We ran DFT (r2SCAN) on ZrSc3As4 [Pm-3m] and found that its volume of the conventional unit cell is 162.9 Å³ and its number of formula units Z is 1.

We ran r²SCAN0 on Lu4Sr3O9 [P2/m] and found that its volume of the conventional unit cell is 289.9 Å³ and its number of atoms in the cell is 16.

We ran DFT (r2SCAN) on AlNi2Mo [P4/mmm] and found that its volume of the conventional unit cell is 49.11 Å³ and its number of atoms in the cell is 4.

We ran PET-OMAD-S (machine-learned potential) on TaIrRhAl [I-4m2] and found that its volume of the conventional unit cell (Z = 2) is 117.3 Å³.

We ran HSE12 on Ir2Ti2Y [I4/mmm] and found that its volume of the conventional unit cell (10 atoms) is 190.2 Å³.

When ZnLi4TeO6 [Fdd2] is calculated with hybrid DFT (HSE06), the volume of the conventional unit cell (96 atoms) is 893.8 Å³.

When SrP2O3N2 [Pmn2_1] is calculated with DFT (PBE), the volume of the conventional unit cell is 225.4 Å³ and the number of atoms in the cell is 16.

We ran PET-MAD-S 1.6 (machine-learned potential) on IrS2 [P4_2/mnm] and found that its volume of the conventional unit cell (6 atoms) is 105.7 Å³ and its volume per atom is 17.61 Å³.